DFT results

| formula | space group | functional | result |
|---|---|---|---|
| Cs2MgI4 | I4/mmm | PBEsol | volume of the unit cell (Z = 2) 626.1 Å³ |
| ScPb2PS6 | Fm-3m, No. 225 | PBEsol | volume of the unit cell 819.2 Å³; number of formula units Z 4 |
| NiAlTeO6 | Pc, No. 7 | r2SCAN+U | unit-cell volume 177.7 Å³; number of atoms in the cell 18 |
| Ta4Mo3Os | Pmmm | r²SCAN | unit cell volume 131.7 Å³; number of formula units Z 1; volume per atom 16.46 Å³ |